Calculated properties

indium molybdenum oxide (In2MoO5) (space group C2/c) | r2SCAN+U | largest site-resolved magnetic moment 1.12 μB | saturation magnetisation μ_0M_s 0.00 T | energy of the lowest non-ferromagnetic order relative to the ferromagnetic state -7 meV per magnetic atom
manganese indium bromide (MnIn3Br5) (space group I4/mcm) | r2SCAN+U+rVV10 shifted to the HSE06 gap | refractive index n (λ → ∞) 2.36 | ε_∞ 5.56 | n(589 nm) 2.60 | long-wavelength Δn 0.133 | Δn at 589 nm 0.263 | direct absorption onset at α = 1 μm⁻¹ 2.28 eV
Mg6HfO8 (space group Fm-3m), holes | r2SCAN+SOC | Seebeck coefficient S at T = 300 K and doping concentration 1e+18 cm⁻³ 784 uV/K | Seebeck coefficient S at T = 300 K and doping concentration 1e+19 cm⁻³ 586 uV/K | Seebeck coefficient S at T = 300 K and doping concentration 1e+20 cm⁻³ 388 uV/K | Seebeck coefficient S at T = 300 K and doping concentration 1e+21 cm⁻³ 188 uV/K
LiZrRhSn (space group F-43m) | r2SCAN | lattice parameter a 6.442 Å | theoretical density 7.945 g cm⁻³ | average nearest-neighbor distance 2.790 Å | shortest interatomic contact 2.790 Å
Ag2SiSe3 (space group Cmc2_1) | HSE06+SOC | thermoelectric power of the undoped crystal parallel to the a axis at 900 K -143 uV/K | undoped b-axis Seebeck coefficient at 900 K -662 uV/K | Seebeck coefficient S_c of the undoped material at 900 K -729 uV/K
BaGeO3(001) (P2_12_12_1)/ZrSe3(001) (P2_1/m) interface | r2SCAN+rVV10 with HSE06 band edges | band offset VBM(BaGeO3) − VBM(ZrSe3) -1.03 eV | band offset CBM(BaGeO3) − CBM(ZrSe3) 3.53 eV
CsRbTeSe (space group P3m1) | vdW-DF-cx | conduction-band effective mass 0.26 m0
V-Co-Rh-Zn compound VCoRhZn (space group F-43m) | r2SCAN+SOC | magnetocrystalline anisotropy constant -0.30 MJ/m³ | MCA energy -0.095 meV per magnetic atom
Hf4S3Se5 (space group Pm) | r2SCAN+D3(BJ) | lattice parameter a 6.399 Å | b 3.699 Å | c lattice constant 12.18 Å
YCoGa (space group P-62m) | PBEsol | electronic DOS in a window of about ±0.2 eV centered on the Fermi energy 0.840 states/eV per atom | arithmetic mean of the Voigt and Reuss shear moduli 39.84 GPa | VRH-averaged elastic modulus E 106.7 GPa | single-crystal elastic constant C11 156.7 GPa | single-crystal elastic constant C12 74.96 GPa | single-crystal elastic constant C13 98.23 GPa
Hf-Co-Ag compound HfCo2Ag (space group P4/mmm), same cell size and shape as HfCo2Cu | rVV10 | electronic DOS in a window of about ±0.2 eV centered on the Fermi energy 0.734 states/eV per atom | Fermi-surface average of v_F 2.218 10⁵ m/s | degree of spin polarisation around E_F -78.59 % | maximum local spin moment 0.494 μB
FeCl3F4 (space group P-1) | r2SCAN+U+rVV10 | 3d-projected electron count per Fe site in the occupied bands 5.5 | centroid of the occupied Fe 3d PDOS (E_F = 0) -5.33 eV | 3p-projected electron count per Cl site in the occupied bands 4.6 | centroid of the occupied Cl 3p PDOS (E_F = 0) -2.95 eV | 2p-projected electron count per F site in the occupied bands 5.7 | centroid of the occupied F 2p PDOS (E_F = 0) -2.46 eV
LaScAgAl (space group F-43m) | r2SCAN | plasma frequency ω_p 2.61 eV | r.m.s. Fermi speed 2.79 ×10⁵ m/s | λ × ρ_0 21.9 ×10⁻¹⁶ Ω m²
Sr-Pd-Cu compound SrPd2Cu3 (space group P6/mmm), (0001) face, terminated by 3 Cu, with SrPd2 beneath and, on the other side, SrPd2-terminated, with 3 Cu beneath | r2SCAN | surface energy averaged over both terminations 1.33 J m⁻² | half the trace of the mean surface stress tensor (tensile positive) 1.4 N/m
magnesium molybdenum sulfide (MgMo3S4) (space group P-1) | r2SCAN | m_e* (DOS) 1.9 m0 | conduction-band effective DOS at 300 K 6.8e+19 cm⁻³ | spacing of the two lowest CBs 0.25 eV | hole eff. mass 1.9 m0 | m*_DOS,h 3.0 m0 | effective valence band density of states (300 K) 1.3e+20 cm⁻³
GeBiTe3 (space group R-3) | PET-OMat-S+D3(BJ) (machine-learned potential) (remark: without LO-TO splitting) | highest Γ-point phonon frequency 276 cm^-1